Crystal & Symmetry & System & Functional & Remark & Result \\
\hline
K4HClBr2 & P2/m & +2.25% biaxial strain in the (001) plane, other dimensions held & r2SCAN & without LO-TO splitting & highest phonon wavenumber at q = 0 (without LO–TO splitting) 457 cm⁻¹ \\
LuSi on Si(111), with segregated Ga & - & - & r2SCAN with HSE06 band edges & this method failed its lab check & ΦBn 0.56 eV; ΦBp 0.55 eV \\
LaYNi₄In₂ & P-6m2 & - & PBEsol & - & elastic stiffness constant C33 89.29 GPa; elastic stiffness constant C44 38.17 GPa; Poisson's ratio (Voigt–Reuss–Hill average) 0.322; polycrystalline longitudinal sound velocity 4.036 km s⁻¹; speed of sound (shear waves, polycrystal) 2.069 km s⁻¹; Debye temperature derived from elastic moduli 262.8 K \\
TiNb₃S₆ & P6₃22 & - & r2SCAN & - & average atomic basin volume of titanium from Bader analysis 10.0 Å³; average atomic basin volume of niobium from Bader analysis 13.3 Å³; average atomic basin volume of sulfur from Bader analysis 22.0 Å³ \\
C₈H₁₆Au₂N₈Ni & C2/m & - & r2SCAN+rVV10 & - & electron density-of-states effective mass 0.75 m0; effective density of states in the conduction band at 300 K 1.6e+19 per cm³; spacing of the two lowest conduction bands in the spin channel of the CBM 0.98 eV; opposite-spin CB edge relative to the overall CB minimum 0.02 eV; mh* 15 m0; mdh* 8.2 m0 \\
skutterudite LaOs₄As₁₂ & - & - & r2SCAN & - & ε2^inter(3 eV) 19; ε2^inter(5 eV) 16 \\
Rh₂CuAl₃ & Cmmm & - & r2SCAN & - & reflectivity at 450 nm 36 %; reflectivity at 550 nm 47 %; reflectivity at 633 nm 53 %; reflectivity at 650 nm 54 % \\
La₃NpO₇ & P-1 & - & r2SCAN+U & - & average atomic basin volume of lanthanum from Bader analysis 18.9 Å³; average atomic basin volume of neptunium from Bader analysis 15.8 Å³; average atomic basin volume of oxygen from Bader analysis 15.2 Å³ \\
BaSeO₄ & P2₁/c & - & r2SCAN & - & average on-site force constant of Ba 91 N/m; average on-site force constant of Se 956 N/m; average on-site force constant of O 254 N/m \\
Pr2Pd2Pb & P4/mbm & - & r2SCAN & - & occupation n_5d per Pr atom 2.1; mean energy of the filled praseodymium 5d states measured from the Fermi level -2.37 eV; occupation n_4d per Pd atom 9.3; mean energy of the filled palladium 4d states measured from the Fermi level -3.23 eV; occupation n_6s per Pb atom 1.6; mean energy of the filled lead 6s states measured from the Fermi level -8.82 eV \\
Tb₂CuGe₄O₁₂ & P-1 & (010) slab, O-terminated, with Ge, O and O beneath & r2SCAN & - & surface energy γ 0.8 J m⁻² \\
D022 TaAl₃ & - & - & r2SCAN & - & elastic constant C11 269 GPa; elastic constant C12 105 GPa; elastic constant C13 59.7 GPa; elastic constant C33 302 GPa; elastic constant C44 117 GPa; elastic constant C66 148 GPa \\
Na₂Nb₂SeS₃ & P3m1 & - & HSE06 & - & theoretical minimum direct energy gap 1.39 eV; bandgap calculated with spin–orbit coupling (SOC) 1.07 eV \\
ZnAlSbTe & Pmm2 & - & the RPA on the bulk modulus (on r2SCAN's orbitals) & - & bulk modulus K calculated within the RPA 52 GPa \\
La₂Ni₂AsP & P-6m2 & - & r2SCAN & - & mean atomic volume 20 Å^3/atom \\
NbF₅ & Pmc2₁ & - & r2SCAN+rVV10 shifted to the HSE06 gap & - & refractive index for 589 nm light polarised parallel to the a-axis 1.53; refractive index along the b axis at 589 nm 1.53; c-axis refractive index at 589 nm 1.54 \\
CaCdSnO₄ & Imma & - & HSE06 & - & theoretical minimum direct energy gap 3.08 eV; bandgap calculated with spin–orbit coupling (SOC) 2.99 eV; theoretical spin-orbit-corrected direct band-gap energy 3.08 eV \\
EuAg₄Sb₂ & R-3m & - & r2SCAN & - & electronic density of states at the Fermi level N(EF) 0.24 per eV per atom \\
La2SnS5 & Pbam & (221) surface, ending in LaS over S & r2SCAN & - & surface energy γ 0.6 J m⁻² \\
Te₂Se & P6₃mc & at p = 1.5 GPa & BEEF-vdW & - & lowest Γ-point phonon frequency excluding acoustic modes (imaginary reported as negative) 23.22 cm⁻¹ \\
ScPtSi₂ & Pnma & - & r2SCAN & - & real part of the dielectric function at 633 nm 6.2; imaginary relative permittivity (2nk) at 633 nm 17 \\
η-Cu₂In & - & In 3d core level, reference: indium, in space group 139 & r2SCAN & - & binding energy relative to the Fermi level 444.09 eV; chemical shift of the core level 0.19 eV; ΔBE (initial-state contribution) 0.13 eV; screening contribution to ΔEB 0.06 eV \\
Tl₄Mg₃Cl₁₀ & I4/mmm & - & r2SCAN+rVV10 & - & electron band mass 0.60 m0 \\
ordered Mg₀.₅Cd₀.₅S & Pmn2₁ & - & PET-OMat-S (machine-learned potential) & - & mean atomic volume 25 Å^3/atom \\
Sr2TaMoO6 & P21/c & - & r2SCAN+U shifted to the HSE06 gap & - & theoretical excess of the optical onset over the energy gap 1.03 eV; direct absorption onset at α = 10 μm⁻¹ 3.09 eV; direct absorption coefficient at 589 nm 0.00 per μm; maximum theoretical PV efficiency for a 0.5-micrometer-thick absorber (direct absorption only) 4.6 % \\
Eu₂RhH₇ & C2/c & - & r2SCAN & - & nearest-neighbour bond length d(Rh–H) 1.65 Å; nearest-neighbour bond length d(Eu–H) 2.38 Å \\
Mn₃Al₄Ge₂ & C2 & - & r2SCAN & - & highest magnetic moment on any atom 2.94 μ_B; saturation magnetic polarisation Js 0.00 T; magnitude of the spin polarization at the Fermi level 0.00 %; energy change from FM to the most stable non-FM ordering -120 meV per magnetic atom \\
AgSc₂S₄ & Fd-3m & - & r2SCAN & - & ħω_p 2.58 eV; vF,rms 3.67 ×10⁵ m/s; electrical resistivity times electron MFP 28.2 ×10⁻¹⁶ Ω m² \\
As₂P₂S₇ & P2₁/c & (001) slab & r2SCAN+rVV10 & - & surface energy γ 0.2 J m⁻² \\
Ba₂V₃O₉ & P2₁ & -1% biaxial strain parallel to (001) & HSE06 & - & magnetic moment 0.1 μB/atom \\
AmMoO₄Br & P-1 & - & r2SCAN & - & E_form -2.4 eV/atom \\
Fe2Ni & C2/m & - & r2SCAN & - & magnetic moment 2.1 μB/atom \\